DFT results

monoclinic lithium cobalt oxide (LiCoO2) in C2 was studied in r2SCAN (remark: the magnetic order is undecided), where its largest atomic magnetic moment equals 2.66 μB, its μ0M equals 0.29 T and its energy of the lowest non-ferromagnetic order relative to the ferromagnetic state equals 2 meV per magnetic atom.

Within r2SCAN, trigonal Ni2NbTiP16 in P312 is found to have a largest atomic magnetic moment of 0.54 μB, a μ0M of 0.00 T, an absolute DOS spin polarization at EF of 0.0 % and an energy of the lowest non-ferromagnetic order relative to the ferromagnetic state of -10.5 meV per magnetic atom.

Within r2SCAN+rVV10, rhombohedral Mn2Br3Cl3 in R3 is found to have a largest atomic magnetic moment of 4.30 μB, a μ0M of 0.46 T and an energy of the lowest non-ferromagnetic order relative to the ferromagnetic state of 7 meV per magnetic atom.

Ba2Mn2AuP3 in P3m1 was studied in r2SCAN+rVV10, where its largest atomic magnetic moment equals 3.92 μB, its μ0M equals 0.00 T, its absolute DOS spin polarization at EF equals 0.0 % and its energy of the lowest non-ferromagnetic order relative to the ferromagnetic state equals -309.3 meV per magnetic atom.

Pa3As4 in I-43d was studied in r2SCAN, where its largest atomic magnetic moment equals 0.73 μB, its μ0M equals 0.21 T and its absolute DOS spin polarization at EF equals 87 %.

Within r2SCANh, orthorhombic MnAgNaTe2 in Fdd2 is found to have a largest atomic magnetic moment of 4.44 μB, a μ0M of 0.00 T and an energy of the lowest non-ferromagnetic order relative to the ferromagnetic state of -52 meV per magnetic atom.

CaMn5As4 in P-3m1 was studied in r2SCAN, where its largest atomic magnetic moment equals 4.36 μB, its μ0M equals 0.00 T and its energy of the lowest non-ferromagnetic order relative to the ferromagnetic state equals -343 meV per magnetic atom.

Within r2SCAN+rVV10, NiIBr in P63mc is found to have a largest atomic magnetic moment of 1.46 μB, a μ0M of 0.00 T and an energy of the lowest non-ferromagnetic order relative to the ferromagnetic state of -6 meV per magnetic atom.